DFT results

NaAgTa2O6 [R3] by at 0 K, r²SCAN -> largest clamped Pockels coefficient r 87.44 pm/V, clamped n³r in the best direction 1040.5 pm/V, largest clamped n³r over the permittivity along the field 4.98 pm/V